Computed values

Compound, Space group, Case, Theory, Remark, Energy with respect to the ferromagnetically initialized state [meV per Ni atom]
Na3NiO2, P42/mnm, spins alternating (001) planes, mBEEF, doubtful: it includes the strain energy of another functional's geometry, 2.43